DFT results

crystal & space group & system & functional & remark & result \\
\hline
rhombohedral CaAl$_2$As$_2$O$_7$ (0001) & R32 & - & r2SCAN meta-GGA & - & surface ionization potential 5.3 eV \\
Na2BeB2O5 & C2/c & Li on Be's site & r2SCAN with HSE06 band edges & further charges may be stable & zero-phonon line energy E$_{ZPL}$ for capture of an electron by the defect with charge 0 4.13 eV; lattice relaxation energy for electron capture by the 0 charge state 1.48 eV; avg. phonon energy (e⁻ capture at q = 0) 97 meV; lower bound on the electron–phonon coupling strength (Huang–Rhys S) for electron capture at defect charge 0 15.3; classical electron capture barrier for charge state 0 1.18 eV; PL peak position for radiative electron capture by the 0 charge state 2.65 eV \\
triclinic NaAu(CN$_3$S$_2$)$_2$·3H$_2$O & P$\bar{1}$ & - & r2SCAN+rVV10 & - & electron effective mass along the a axis 1.2 m_e; conduction-band effective mass 8° off the ac-plane normal 26 m_e \\
tetragonal Ag$_3$MnS$_4$ & I$\bar{4}$2m & - & r2SCAN meta-GGA & - & (ρλ)_max (worst transport axis) 61.2 ×10⁻¹⁶ Ω m²; current spin polarization 100 % \\
Ga3SiCN3 & Pm & - & r2SCAN meta-GGA & - & magnetic moment per atom 0.0 μ_B/atom \\
monoclinic Sr$_5$Mn$_2$N$_6$ & C2/c & - & r2SCAN meta-GGA & - & 3d-projected electron count per Mn site in the occupied bands 5.2; normalized first moment of the occupied Mn 3d projected density of states about the VBM -3.20 eV; 2p-projected electron count per N site in the occupied bands 4.5; normalized first moment of the occupied N 2p projected density of states about the VBM -3.07 eV \\
monoclinic Sc$_5$S$_2$ & C2/c & - & DFT-LDA & - & magnetic moment per atom 0.0 μ_B/atom \\
PbSn$_{0.25}$Zr$_{0.75}$O$_3$–KTaO$_3$ heterointerface grown on LaScO$_3$(001) & - & - & a dielectric-dependent hybrid with spin–orbit coupling & - & valence band discontinuity ΔE$_v$ (positive if higher in PbSn0.25Zr0.75O3) 0.728 eV; calculated band gap E$_g$ of PbSn0.25Zr0.75O3 3.49 eV; calculated band gap E$_g$ of KTaO$_3$ 3.65 eV \\
SrIrSi & P213 & - & r2SCAN meta-GGA & - & interband contribution to ε$_2$ at 3 eV 13; interband contribution to ε$_2$ at 5 eV 6.4 \\
orthorhombic CuNiO$_2$ & Pmmm & - & r2SCAN meta-GGA & - & volume 10 Å^3/atom \\
trigonal ScTiSbO$_6$ & P312 & - & r2SCAN meta-GGA & - & incompressibility 180 GPa \\
Sc2AgGa & P4/mmm & - & SG4 & - & DOS within ~0.2 eV of E$_F$ 0.927 states/eV per atom; Hill shear modulus 39.64 GPa; isotropic Young's modulus in the Voigt–Reuss–Hill (VRH) scheme 103.6 GPa; elastic tensor component C$_{11}$ 162.4 GPa; elastic tensor component C$_{12}$ 30.11 GPa; elastic tensor component C$_{13}$ 75.81 GPa \\
trigonal MgZr$_2$CN$_2$ (01$\bar{1}$2) & P$\bar{3}$m1 & - & r2SCAN meta-GGA & - & vacuum work function 3.5 eV \\
rhombohedral NiMn$_2$TiO$_6$ & R3 & - & r2SCAN meta-GGA & - & softest optical mode frequency at q = 0 (negative if unstable) 166.7 cm^-1 \\
cubic Mg$_6$Ir$_7$Al$_{16}$ & Fm$\bar{3}$m & - & r2SCAN meta-GGA & - & ω$_p$ 2.90 eV; root mean square (RMS) electron velocity on the Fermi surface 3.51 ×10⁵ m/s; product of electrical resistivity ρ and carrier mean free path λ 23.9 ×10⁻¹⁶ Ω m² \\
orthorhombic Sr$_2$MgAs$_2$ & Cmc2$_1$ & - & r2SCAN+rVV10 & - & 4s-projected electron count per As site in the occupied bands 1.8; normalized first moment of the occupied As 4s projected density of states about the VBM -9.52 eV; 4p-projected electron count per As site in the occupied bands 5.0; normalized first moment of the occupied As 4p projected density of states about the VBM -1.37 eV \\
RhBr3 & C2/m & - & HSE06 hybrid DFT & - & calculated E$_g$^dir 2.64 eV; calculated E$_g$^SOC 2.50 eV \\
orthorhombic MgZn$_2$Be$_3$Te$_6$ & Pna2$_1$ & - & r2SCAN+rVV10 & - & magnetic moment per atom 0.0 μ_B/atom \\
HfSi2 on Si(001), with segregated Cl & - & - & r2SCAN meta-GGA & - & interface energy 0.81 J/m² \\
Mn2FeNi9 & P-3m1 & - & r2SCAN meta-GGA & - & DOS within ~0.4 eV of E$_F$ 0.513 states/eV per atom; spin polarisation of the electronic states near the Fermi level -36.93 %; largest single-site spin moment (m$_{max}$) 3.623 Bohr magnetons \\
monoclinic CuPdTe$_2$ & C2/m & - & r2SCAN meta-GGA & - & average Bader charge of Cu 0.27 e; average Bader charge of Pd -0.15 e; average Bader charge of Te -0.06 e \\
RbKSb2O4 & C2 & - & r2SCAN meta-GGA & - & m$_e$* along b 0.62 m_e; effective electron mass at 6° to the a direction 0.72 m_e; conduction-band effective mass at 6° from the normal to the (001) plane 1.3 m_e \\
orthorhombic TaTi$_3$Co$_{12}$ & Immm & - & PET-OMat-S (machine-learned potential) & - & incompressibility 182 GPa \\
Mg4Pt15Al & P4/mmm & - & r2SCAN meta-GGA & - & volume 15 Å^3/atom \\
I-42d MgGeP2(001) on P-4m2 InGaP2(001) [zincblende (100)] & - & - & r2SCAN+rVV10 & - & minimum film–substrate interatomic distance 2.34 angstrom \\
tetragonal MgZrCo$_2$ & P4/mmm & - & r2SCAN meta-GGA & - & maximum integrated spin magnetization within an atomic sphere 1.35 Bohr magnetons \\
orthorhombic Zr$_6$Co$_2$Au & Immm & - & r2SCAN meta-GGA & - & volume 20 Å^3/atom \\
orthorhombic Yb$_2$O$_2$(CO$_3$) & Cmcm & - & r2SCAN meta-GGA & - & Yb-projected spin moment magnitude from a calculation with spin-orbit coupling 0.84 Bohr magnetons \\
triclinic Lu$_{12}$Zr$_{10}$GeSiO$_{42}$ ($\bar{2}$12) & P1 & - & r2SCAN meta-GGA & - & surface energy σ 1.0 J/m² \\
Sm(NO3)3·6H2O & P-1 & - & r2SCAN+rVV10 & - & 24 component of the elastic stiffness tensor in Voigt notation 7.7 GPa; 25 component of the elastic stiffness tensor in Voigt notation -3.5 GPa; 26 component of the elastic stiffness tensor in Voigt notation -3.5 GPa; 34 component of the elastic stiffness tensor in Voigt notation 1.8 GPa; 35 component of the elastic stiffness tensor in Voigt notation 0.7 GPa; 36 component of the elastic stiffness tensor in Voigt notation -1.9 GPa \\
orthorhombic La$_6$MgAl$_5$ & Cmmm & - & r2SCAN meta-GGA & - & ω$_p$ 2.45 eV; root mean square (RMS) electron velocity on the Fermi surface 3.60 ×10⁵ m/s; product of electrical resistivity ρ and carrier mean free path λ 33.1 ×10⁻¹⁶ Ω m²; smallest principal plasma frequency 2.31 eV; highest plasma frequency ω$_p$ in any direction 2.58 eV; best-axis ρλ 31.4 ×10⁻¹⁶ Ω m² \\
C4H4N2OS & P21/c & - & r2SCAN+rVV10 & - & 2p-projected electron count per C site in the occupied bands 2.3; normalized first moment of the occupied C 2p projected density of states about the VBM -5.67 eV; 1s-projected electron count per H site in the occupied bands 0.5; normalized first moment of the occupied H 1s projected density of states about the VBM -6.90 eV; 2p-projected electron count per O site in the occupied bands 4.6; normalized first moment of the occupied O 2p projected density of states about the VBM -3.59 eV \\